Simulation summary

Formula & Space group & Functional & Net magnetic moment [μB per atom] \\
\hline
Li3Cd8VS12 & P-4 & DFT (r2SCAN) & 0.00 \\
Pb2TiO(AsO4)2 & C2/c & DFT (r2SCAN) & 0.00 \\
hexagonal lanthanum(III) oxide & - & r2SCAN+rVV10 & 0.00 \\
BaNi4Ga2 & P42/mnm & DFT (r2SCAN) & 0.17 \\
Ti4Mn2SiC5 & P63/mmc & DFT (r2SCAN) & 0.00 \\
SrGaSbO5 & C2/c & DFT (r2SCAN) & 0.00 \\
Ba3MgPt2O9 & P63/mmc & DFT (r2SCAN) & 0.13 \\
Hf7Zr8GeO32 & I-42m & hybrid DFT (HSE06) & 0.00 \\